Simulation summary

When Ta2ZrC3 [P-3m1, trigonal] is calculated with r2SCAN, the density is 11.59 g/cm³, the energy above competing phases is 0 meV/atom, the cohesive energy is 8.24 eV/atom and the states at Fermi level is 0.27 per eV per atom. When mobile holes (h⁺) in GaSr3P3 [Cmce, orthorhombic] is calculated with r²SCAN with spin–orbit coupling (remark: The undoped crystal's own electrons and holes change the coefficient by 10 μV/K or more up to 10¹⁸ per cm³ at 900 K, and the second set's often at heavier doping and lower temperature too. Those values hang on the gap, and on giving electrons and holes the same relaxation time. r2SCAN usually makes a gap too narrow. HSE06 gives these bands a gap of 1.37 eV), the highest power factor over relaxation time (with a coefficient of at least 100 microvolt per K, 300 K) is 7.2 ×10¹⁰ W/(m K² s).